| crystal | space group | system | functional | remark | result |
|---|---|---|---|---|---|
| Sr2MnO4 | P21/c | - | r²SCAN+U shifted to the HSE06 gap | - | static index of refraction (electronic only) 1.95; ion-clamped dielectric constant 3.80; index of refraction at 589 nm 2.03; static electronic birefringence 0.084; birefringence at a wavelength of 589 nm 0.090; photon energy hν at the 1 per micron onset of direct absorption 2.50 eV |
| TlSrCl3 | #62 | - | r²SCAN+rVV10 | - | G 8 GPa; Young's modulus E 21 GPa |
| a-Si0.77P0.23O2.115 | - | - | r²SCAN+rVV10 | a learned potential made the glass; this method failed its lab check; its conductivities tend to be low | harmonic (Allen-Feldman) thermal conductivity at 600 K 1.06 W m-1 K-1 |
| Ti2V3Ni | R-3m | - | DFT (r2SCAN) | - | absorption cross section per unit volume of a small sphere in water from 400 to 700 nm 13 μm²/μm³; absorption cross section per unit volume of a small sphere in water from 700 to 1350 nm 3.4 μm²/μm³ |
| rhombohedral CdCN2(11-20)/orthorhombic AlInN2(100) [wurtzite (11-20)] | - | - | r²SCAN+rVV10 | - | W_sep 1.52 J/m²; shortest interatomic distance across the interface 2.05 Å; interface dipole potential -2.06 eV |
| BaAu2GeSe4 | #23 | - | r²SCAN+rVV10 | - | hull distance 12 meV atom⁻¹; E_coh per atom 3.86 eV atom⁻¹; D_calc 6.94 g cm⁻³; E_form (SOC) -0.761 eV atom⁻¹ |
| MgP2O6 (magnesium metaphosphate) | #15 | mobile holes (h⁺) | r²SCAN+SOC | - | Seebeck coefficient at 900 K and a carrier concentration of 1e+18 cm⁻³ 788 μV/K; Seebeck coefficient at 900 K and a carrier concentration of 1e+19 cm⁻³ 590 μV/K; Seebeck coefficient at 900 K and a carrier concentration of 1e+20 cm⁻³ 392 μV/K; Seebeck coefficient at 900 K and a carrier concentration of 1e+21 cm⁻³ 191 μV/K |
| Ta2Ir2InSb | #122 | 300 K | DFT (r2SCAN) | - | 100 × F_cubic/F_harmonic at classical thermal displacements 12; percentage contribution of four-phonon processes to the scattering of heat-carrying phonons 4; coherence contribution to lattice thermal conductivity in percent 3 |
| Ta5Nb5Mo2 | C2/m | - | DFT (r2SCAN) | - | net spin moment 0.00 Bohr magnetons per atom |
| Ba8RuNb7O28 | #1 | - | hybrid DFT (HSE06) | - | calculated energy gap 2.57 eV |
| calcium chromite spinel | - | - | r²SCAN+U | - | mean net atomic charge of Ca from Bader analysis 1.56 e; mean net atomic charge of Cr from Bader analysis 1.85 e; mean net atomic charge of O from Bader analysis -1.31 e |
| TlHHfF6 | #1 | - | hybrid DFT (HSE06) | - | calculated direct gap Eg,dir 6.916 eV |
| Co2AuTa4Se12 | C2/m | - | r²SCAN+rVV10 | - | density of states at the Fermi energy including spin-orbit interaction 0.22 per eV per atom |
| Na6WP4 | #186 | 300 K | DFT (r2SCAN) | - | a-axis lattice thermal conductivity 1.8 W m-1 K-1; κL,b 1.8 W m-1 K-1; phonon thermal conductivity parallel to c 2.2 W m-1 K-1 |
| Ba5Zn4Ga | #123 | - | DFT (r2SCAN) | - | Ga 4p electron count per atom (filled states) 2.7; gallium 4p band centre (filled states only, Fermi level at zero) -0.90 eV |
| EuAl3AmO7 | #35 | - | DFT (r2SCAN) | - | Eu 5d contribution to N(EF) in states per eV per Eu atom 0.039; Eu 4f contribution to N(EF) in states per eV per Eu atom 4.77; Al 3p contribution to N(EF) in states per eV per Al atom 0.007; Am 6d contribution to N(EF) in states per eV per Am atom 0.062; Am 5f contribution to N(EF) in states per eV per Am atom 4.38; O 2p contribution to N(EF) in states per eV per O atom 0.045 |